When Cu6InB6Se6 in P-1 is calculated with DFT (r2SCAN), the cell volume V (Z = 2) is 606.9 Å³ and the volume per atom is 15.97 Å³. When Y4Au5In in P4/mmm is calculated with DFT (r2SCAN), the cell volume V (Z = 1) is 225.4 Å³. We ran DFT-PBEsol on Mn3Fe2RuNi3Ga3 in Imm2 and found that its cell volume V (24 atoms) is 281.7 Å³ and its volume per atom is 11.74 Å³. We ran r2SCAN+rVV10 on LaIr5 in P6/mmm and found that its cell volume V (6 atoms) is 105.7 Å³. We ran PET-OMat-S (machine-learned potential) on Pd5Ge in C2/m and found that its cell volume V is 183.6 Å³ and its number of atoms in the cell is 12. We ran DFT-PBE on Ir2RhPt in P4mm and found that its cell volume V is 58.65 Å³ and its number of atoms in the cell is 4. We ran PET-OMat-S+D3(BJ) (machine-learned potential) on SnSSe in P63mc and found that its cell volume V (6 atoms) is 145.1 Å³. We ran PET-OMAD-S (machine-learned potential) on Ru3Sb4 in C2/m and found that its cell volume V is 272.3 Å³ and its number of formula units Z is 2. When La4Ni3Ir in Imm2 is calculated with DFT (r2SCAN), the cell volume V is 371.7 Å³ and the number of atoms in the cell is 16. When Sn3PtS4Se2Te2 in P1 is calculated with rVV10, the cell volume V is 306.7 Å³, the number of atoms in the cell is 12 and the volume per atom is 25.56 Å³. When CsGaTeSe in Immm is calculated with DFT (r2SCAN), the cell volume V (16 atoms) is 624.0 Å³ and the volume per atom is 39.00 Å³. We ran DFT-PBEsol on MgZnGa4O8 in F-43m and found that its cell volume V is 584.0 Å³, its number of atoms in the cell is 56 and its volume per atom is 10.43 Å³. When Mg3CdS4 in P-43m is calculated with DFT (r2SCAN), the cell volume V (8 atoms) is 186.6 Å³. When ordered Hg0.5Zn0.5Se in R3m is calculated with PET-MAD-S 1.6 (machine-learned potential), the cell volume V (hexagonal axes, 12 atoms) is 312.9 Å³. When powellite (calcium molybdenum oxide) is calculated with DFT (r2SCAN), the cell volume V is 312.4 Å³, the number of atoms in the cell is 24 and the volume per atom is 13.02 Å³. When Ca2RuAl3 in R-3m is calculated with DFT (r2SCAN), the cell volume V (hexagonal axes, 18 atoms) is 353.0 Å³.